[HSE06 with spin–orbit coupling] TaCuO₃ [Pnma, No. 62], conduction electrons: Seebeck coefficient at 900 K (doping 1e+18 per cm³) = -757 μV/K, Seebeck coefficient at 900 K (doping 1e+19 per cm³) = -558 μV/K, Seebeck coefficient at 900 K (doping 1e+20 per cm³) = -362 μV/K, Seebeck coefficient at 900 K (doping 1e+21 per cm³) = -171 μV/K
[r2SCAN+rVV10] F-43m AlP(110) on I41/a BaWO4(001): work of separation = 0.78 J/m², shortest distance across = 1.83 Å, interface dipole = 1.95 eV